Computed values

1. tetragonal Cu2ZnGeTe4 (space group I-42m, no. 121): r2SCAN meta-GGA volume 27 A^3/atom
2. trigonal Rb4Hf5O12 (space group P-3m1, no. 164): r2SCAN meta-GGA electron DOS mass mde 1.3 m_0, Nc at 300 K 3.8e+19 cm⁻³, energy distance from the lowest conduction band to the next 0.38 eV, effective mass of holes 2.4 m_0, m*_DOS,h 2.9 m_0, Nv at 300 K 1.2e+20 cm⁻³